BaAg2Al6 [P4/mmm, no. 123] | r²SCAN | mean Bader effective charge QB of Ba: 1.23 e | mean Bader effective charge QB of Ag: -1.30 e | mean Bader effective charge QB of Al: 0.23 e
dicesium pentasulfide (Cs2S5) [P2_12_12_1, no. 19] | r2SCAN+rVV10 | mean Bader effective charge QB of Cs: 0.81 e | mean Bader effective charge QB of S: -0.33 e
BaPbHgO2I2 [Cm] | r2SCAN+rVV10 | mean Bader effective charge QB of Ba: 1.54 e | mean Bader effective charge QB of Pb: 1.28 e | mean Bader effective charge QB of Hg: 0.82 e | mean Bader effective charge QB of O: -1.16 e | mean Bader effective charge QB of I: -0.66 e
Ca2La3Sn4 [P2_1/c, no. 14] | r²SCAN | mean Bader effective charge QB of Ca: 1.39 e | mean Bader effective charge QB of La: 1.32 e | mean Bader effective charge QB of Sn: -1.68 e